Simulation summary

triclinic NaNpH2Cl8 in P-1, #2
functional: r2SCAN+rVV10
principal EFG component Vzz at the Na site: -0.20 ×10²¹ V/m²
EFG asymmetry (Na): 0.38
abs(CQ) for Na: 0.504 MHz
highest zero-field quadrupole resonance frequency of the Na nuclei: 0.258 MHz
principal EFG component Vzz at the H site: 2.38 ×10²¹ V/m²
EFG asymmetry (H): 0.02

Zr2Rh3Ir3 in Pmmm
functional: DFT (r2SCAN)
real permittivity ε′ at 633 nm: -2.0
absorptive part ε2 of the complex permittivity for 633 nm light: 23

monoclinic Sr4RhAg2 in C2/m, #12
functional: DFT (r2SCAN)
lattice parameter a: 15.99 Å
b-axis length: 4.602 Å
length of lattice vector c: 6.590 Å
theoretical density: 4.711 g/cm3
average nearest-neighbour interatomic distance: 2.928 Å
β (conventional cell): 103.4 deg

tetragonal InSn2I5 in I4/mcm, #140
functional: hybrid DFT (HSE06)
theoretical energy band gap: 1.83 eV

Ti4GeC2S in Amm2
functional: PBEsol+DMFT
largest paramagnetic-state d-shell local moment at long times: 0.067 Bohr magnetons
instantaneous d-shell moment (maximum over sites): 1.561 Bohr magnetons
quasiparticle mass enhancement factor m*/mb: 1.108

Ba2IrAuGe in P4/nmm
functional: DFT (r2SCAN)
unscreened plasma frequency: 1.83 eV
rms Fermi velocity ⟨v_F²⟩^(1/2): 2.34 ×10⁵ m/s
product of electrical resistivity ρ and carrier mean free path λ: 39.5 ×10⁻¹⁶ Ω m²

orthorhombic Li2CdSnGe(010) in Imma, #74
functional: DFT (r2SCAN)
workfunction: 3.58 eV

trigonal CdHfN2 in P3m1, #156, on the lattice of ZnHfN2
functional: hybrid DFT (HSE06)
theoretical energy band gap: 2.97 eV

hexagonal Au2Sn3In in P-6m2, #187
functional: SOGGA
formation energy: -0.07 eV atom⁻¹

orthorhombic Mg2NiO3 in Immm, #71
functional: DFT (LDA)
maximum local spin moment: 1.357 Bohr magnetons

tetragonal Sc4HfAg in P4/mmm, #123
functional: PET-OMat-S (machine-learned potential)
frequency of the lowest Γ-point optical mode (negative values denote imaginary frequencies): 55.24 cm-1

TbGaAl in P-6m2
functional: DFT (r2SCAN)
volume: 20.6 Å3/atom

monoclinic Y6InP2Se3 in C2/m, #12
functional: DFT (r2SCAN)
average Bader volume per Y atom: 16.1 Å³
average Bader volume per In atom: 37.9 Å³
average Bader volume per P atom: 31.6 Å³
average Bader volume per Se atom: 32.8 Å³

monoclinic Ti9GeO20 in C2/m, #12
functional: DFT (r2SCAN)
formation energy: -3.15 eV atom⁻¹

monoclinic BiRuO4 in C2/c, #15
functional: DFT (r2SCAN)
net spin moment: 0.00 μB per atom

Rb2MnSnCl6 in Fm-3m
functional: r2SCAN+U+rVV10
electron DOS effective mass: 1.3 mₑ
effective density of states at the conduction band edge at room temperature: 3.7e+19 cm⁻³
CB1–CB2 separation within the CBM spin channel: 0.36 eV
mh*: 1.1 mₑ
hole density-of-states effective mass: 2.1 mₑ
Nv at room temperature: 7.9e+19 cm⁻³

monoclinic Rb2ZnI4 in P21/m, #11
functional: r2SCAN+rVV10
remark: has imaginary modes
phonon ω_min (imaginary modes negative): -7 cm-1
highest phonon frequency ω_max: 198 cm-1
highest zone-center longitudinal optical phonon frequency: 198 cm-1

tetragonal Hf2GeN4 in I-42d, #122, -1.2% uniaxial strain along [001]
functional: BEEF-vdW
theoretical energy band gap: 1.80 eV

orthorhombic InGa2Cl7 in Pna21, #33
functional: r2SCAN+rVV10
elastic stiffness C11: 21.7 GPa
elastic stiffness C12: 6.5 GPa
elastic stiffness C13: 11.5 GPa
elastic stiffness C22: 22.7 GPa
elastic stiffness C23: 11.8 GPa
elastic stiffness C33: 20.3 GPa

tetragonal USbS in P4/nmm, #129, substitutional Ti on the U site, 1 in 8
functional: DFT-PBEsol
lattice parameter a: 4.020 Å
length of lattice vector c: 8.106 Å
doped-site bond distance d_avg, averaged over the 5 nearest neighbours: 2.693 Å
ΔV_atom/V_atom: -0.245 %

Pb(111) on In2O3(110) (bixbyite structure)
functional: r2SCAN+rVV10
interface spacing: 2.38 Å

tetragonal CuIn4AlTe8 in P-42m, #111
functional: HSEsol
frequency of the lowest Γ-point optical mode (negative values denote imaginary frequencies): 37.07 cm-1

rhombohedral BiIn4SnS8 in R3m, #160
functional: r2SCAN+rVV10
principal EFG component Vzz at the Bi site: -5.05 ×10²¹ V/m²
EFG asymmetry (Bi): 0.00
abs(CQ) for Bi: 51.6 MHz
highest zero-field quadrupole resonance frequency of the Bi nuclei: 8.59 MHz
principal EFG component Vzz at the Sn site: -3.48 ×10²¹ V/m²
EFG asymmetry (Sn): 0.00

Ni5RhPt4 in P4/mmm
functional: DFT (r2SCAN)
width of the hyperbolic frequency range: 0.00 eV
mean imaginary dielectric constant ε₂ due to interband transitions at wavelengths of 800 to 2500 nm: 45